DFT results

Formula; Space group; Method; Unit cell volume (Z = 4) [Å³]
orthorhombic RaSbI; Pnma; vdW-DF3-opt2; 480.7